We ran HSE06 on NaCu2ZrCl8 in P-1 and found that its calculated bandgap energy is 0.92 eV.
We ran r²SCAN+rVV10 on Pb2AuI7 in P-1 and found that its VBM-referenced center of mass of the occupied I 5p partial DOS is -1.56 eV.
We ran r²SCAN+rVV10 on the rhombohedral MoNCl(0001) surface in R3m, no. 160 and found that its surface energy σ is 0.29 J m⁻².
We ran r2SCAN on monoclinic Yb(SeO3)F in P2_1/c, no. 14 and found that its elastic constant C44 is 45.7 GPa, its elastic constant C55 is 36.9 GPa, its elastic constant C66 is 43.7 GPa, its elastic constant C15 is -10.9 GPa, its elastic constant C25 is -13.7 GPa and its elastic constant C35 is -11.8 GPa.